La2NiAl [R3m] | r²SCAN | quadrupole coupling size (Al) 9.39 MHz | highest NQR line (Al) 2.82 MHz
orthorhombic MgSiN$_{2}$ [Pna2$_{1}$], native N interstitial (N$_\text{i}$) | r2SCAN with HSE06 band edges (remark: further charges may be stable) | emission width at 300 K (electron capture at charge 0) 0.74 eV
Pb3GeO5 [P21], Pb vacancy, site 2a at 0.01 0 0.02, in the growth that favours it most | r2SCAN with HSE06 band edges (remark: further charges may be stable) | formation energy with Fermi level at valence band top (charge +2) 0.99 eV | formation energy with Fermi level at valence band top (charge +1) 2.06 eV | formation energy with Fermi level at valence band top (charge 0) 2.76 eV | formation energy with Fermi level at valence band top (charge -1) 3.64 eV | formation energy with Fermi level at valence band top (charge -2) 4.54 eV
Al$_{3}$AuNb$_{12}$ [Pmmm] | r²SCAN | states at the Fermi level per eV per atom of its element (Nb 4d) 1.53 | states at the Fermi level per eV per atom of its element (Au 5d) 0.36 | states at the Fermi level per eV per atom of its element (Al 3p) 0.38
CaHfPd6 [P4/mmm] | r²SCAN | mean interband ε2 from 800 to 2500 nm 15
InAc$_{2}$TlO$_{6}$ [P2$_{1}$/c] | r²SCAN | volume 15 Å³ per atom
Ca2RhPdSn4 [Amm2] | r²SCAN | resistivity times mean free path along worst axis 21.8 ×10⁻¹⁶ Ω m²
Fe3AlSi2 [P4/mmm] | r²SCAN | calculated band gap 0.0 eV
Sn$_{4}$HfS$_{6}$Se$_{4}$ [P3m1], -0.75% (0001) biaxial strain | PET-OMat-S+D3(BJ) (machine-learned potential) | volume 23 Å³ per atom
Y$_{2}$O$_{2}$Te [P$\bar{3}$m1], temperature: 300 | HSE | lattice thermal conductivity in its best direction at 300 K by the Boltzmann equation in HSE06 10.22 W/(m K) | mean lattice thermal conductivity with one isotope of each element at 300 K by the Boltzmann equation in HSE06 10.19 W/(m K) | share of the heat-carrying phonons' scattering that is by four-phonon collisions at 300 K by the Boltzmann equation in HSE06 5.0 % | free path beyond which half of the heat is carried at 300 K by the Boltzmann equation in HSE06 33.9 nm | lattice thermal conductivity along a at 300 K by the Boltzmann equation in HSE06 10.22 W/(m K) | lattice thermal conductivity along b at 300 K by the Boltzmann equation in HSE06 10.22 W/(m K)
AlCr$_{3}$Mn$_{2}$S$_{8}$ [R$\bar{3}$m], neutral Al-on-Mn antisite defect (Al$_\text{Mn}$), simulation box of 28 atoms | HSE | calculated widest gap near the Fermi level 1.632 eV | calculated gap between filled and empty levels 0.000 eV | net spin moment of the cell 4 μB | largest spin moment on one atom 4.418 μB
BaMo$_{2}$O$_{12}$P$_{2}$ [P2$_{1}$/c], conduction electrons | HSE06 + spin-orbit coupling (remark: The electrons are so heavy that they may hop rather than move in bands, which the calculation assumes) | Seebeck coefficient at 300 K (doping 1e+18 per cm³) -756 μV/K | Seebeck coefficient at 300 K (doping 1e+19 per cm³) -558 μV/K | Seebeck coefficient at 300 K (doping 1e+20 per cm³) -359 μV/K | Seebeck coefficient at 300 K (doping 1e+21 per cm³) -161 μV/K
amorphous Si55H45 at 1.650 g/cm³ | r2SCAN+rVV10 (remark: a learned potential made the glass) | Cahill-Pohl minimum thermal conductivity at 300 K 0.88 W/(m K) | Cahill-Pohl minimum thermal conductivity at high temperature 0.98 W/(m K) | longitudinal speed of sound 5.21 km/s | transverse speed of sound 3.01 km/s
(0 1 0)-oriented MgBa$_{3}$Ge$_{2}$ surface [Ibam], 7.7 Å thick | MACE-MPA-0 (machine-learned potential) | surface energy 0.3 J/m²
MgAlCm$_{3}$S$_{7}$ [P6$_{3}$] | r²SCAN | largest spin moment within a sphere 6.72 μB | best other order less best altermagnet -0.7 meV per magnetic atom
Zn$_{4}$AgIr [C2/m] | r²SCAN | energy of formation -0.1 eV per atom